Simulation summary

Within PET-OMAD-S (machine-learned potential), CNNbZr (P4mm, No. 99) is found to have a unit cell volume of 183.6 Å³ and a number of atoms in the cell of 16. Within GGA-PBEsol, CdMg<sub>5</sub>O<sub>6</sub> (Amm2, No. 38) is found to have a unit cell volume of 284.6 Å³ and a number of atoms in the cell of 24.